Experiment gives BaBr2 (Pnma) a formation enthalpy of -755 kJ/mol (298 K).
Task: estimate the SCAN result for orthorhombic BaBr2 in Pnma, No. 62.
Answer: formation energy -2.52 eV/atom

Q: What does DFT-r2SCAN give for UIrPt4 in F-43m, No. 216?
A: The permittivity at 633 nm (ε1) is -5.1 and the permittivity at 633 nm (ε2) is 33.